Task: estimate the r2SCAN+rVV10 result for C12H24Br2N6S3Zn (R3).
Answer: energy above the ground-state hull 180 meV/atom, cohesion energy 4.17 eV atom⁻¹ and density ρ 1.85 g/cm³

Q: What does r2SCAN give for InPO4·H2O (P-1)?
A: The energy above the ground-state hull is 0.0 meV/atom, the cohesion energy is 4.60 eV atom⁻¹ and the density ρ is 4.07 g/cm³.
Experimentally, InPO4·H2O (P-1) has a density of 4.088 g/cm³ (triclinic, calculated from X-ray cell).

Task: estimate the r2SCAN result for LuAuSn (F-43m).
Answer: energy above the ground-state hull 0.0 meV/atom, cohesion energy 4.55 eV atom⁻¹, density ρ 11.32 g/cm³ and ΔE_f with SOC -0.914 eV atom⁻¹

Q: What does r2SCAN+U give for BaMn3Fe3O11 (Cmcm)?
A: The energy above the ground-state hull is 0.0 meV/atom and the density ρ is 5.52 g/cm³.

Task: estimate the r2SCAN+rVV10 result for C26H32N6NiO8 (P-1).
Answer: energy above the ground-state hull 246 meV/atom, cohesion energy 4.76 eV atom⁻¹ and density ρ 1.64 g/cm³

Task: estimate the r2SCAN result for AgCuPtF6 (P42nm).
Answer: energy above the ground-state hull 119 meV/atom, cohesion energy 3.40 eV atom⁻¹, density ρ 6.42 g/cm³ and ΔE_f with SOC -1.446 eV atom⁻¹

Q: What does r2SCAN+U give for Cs2UCl7 (C2/c)?
A: The energy above the ground-state hull is 48 meV/atom and the density ρ is 3.63 g/cm³.

Task: estimate the r2SCAN result for Mg2Pt3O8 (R-3m).
Answer: energy above the ground-state hull 27 meV/atom, cohesion energy 4.67 eV atom⁻¹, density ρ 8.29 g/cm³ and ΔE_f with SOC -1.363 eV atom⁻¹